MgTe2 (space group #113) was studied in rev-vdW-DF2, where its cell volume (6 atoms) equals 189.5 Å³.
Tl2Te3 (space group #9) was studied in PBE0, where its cell volume V equals 744.4 Å³, its number of formula units Z equals 4 and its volume per atom equals 37.22 Å³.